Q: What does r2SCAN+rVV10 give for Rb2TaBr6 (#225)?
A: The band-gap shift per unit pressure is -71.4 meV/GPa, the computed hydrostatic deformation potential of the gap (dE_g/dlnV) is 1.25 eV, the computed change in the smallest direct energy gap per unit volumetric strain is 0.39 eV, the d(log moment)/d(log volume) is 0.04 and the hydrostatic bulk modulus is 17.5 GPa.

Q: What does r2SCAN+rVV10 give for C10H12N2O6SZn (#15)?
A: The band-gap shift per unit pressure is -19.8 meV/GPa, the computed hydrostatic deformation potential of the gap (dE_g/dlnV) is 0.41 eV, the computed change in the smallest direct energy gap per unit volumetric strain is 0.41 eV and the hydrostatic bulk modulus is 20.6 GPa.

Task: estimate the DFT (r2SCAN) result for Bi3CuO6 (#10).
Answer: band-gap shift per unit pressure 14.2 meV/GPa, computed hydrostatic deformation potential of the gap (dE_g/dlnV) -1.24 eV, computed change in the smallest direct energy gap per unit volumetric strain -0.13 eV and hydrostatic bulk modulus 87.3 GPa

Task: estimate the r2SCAN+U result for FeNbMoO6 (P42nm).
Answer: band-gap shift per unit pressure -17.6 meV/GPa, computed hydrostatic deformation potential of the gap (dE_g/dlnV) 3.48 eV, computed change in the smallest direct energy gap per unit volumetric strain 3.46 eV, d(log moment)/d(log volume) 0.22 and hydrostatic bulk modulus 198 GPa

Q: What does r2SCAN+rVV10 give for BaAl2Se4 (#66)?
A: The band-gap shift per unit pressure is 0.1 meV/GPa, the computed hydrostatic deformation potential of the gap (dE_g/dlnV) is 0.00 eV and the hydrostatic bulk modulus is 32.5 GPa.

Task: estimate the r2SCAN+rVV10 result for Ba2Ca2Sb2S (#139).
Answer: band-gap shift per unit pressure -48.3 meV/GPa, computed hydrostatic deformation potential of the gap (dE_g/dlnV) 1.88 eV, computed change in the smallest direct energy gap per unit volumetric strain 1.88 eV and hydrostatic bulk modulus 38.9 GPa

Q: What does r2SCAN+rVV10 give for TaWSe4 (#6)?
A: The band-gap shift per unit pressure is -45.4 meV/GPa, the computed hydrostatic deformation potential of the gap (dE_g/dlnV) is 1.77 eV, the computed change in the smallest direct energy gap per unit volumetric strain is 0.93 eV, the d(log moment)/d(log volume) is 2.04 and the hydrostatic bulk modulus is 38.9 GPa.

Task: estimate the r2SCAN+rVV10 result for Ba3S4I2 (#15).
Answer: band-gap shift per unit pressure 1.8 meV/GPa, computed hydrostatic deformation potential of the gap (dE_g/dlnV) -0.06 eV, computed change in the smallest direct energy gap per unit volumetric strain -0.47 eV and hydrostatic bulk modulus 33.6 GPa